According to DFT-LDA, 211 MAX phase vanadium aluminum carbide has a cell volume of 91.86 Å³, a number of formula units Z of 2 and a volume per atom of 11.48 Å³.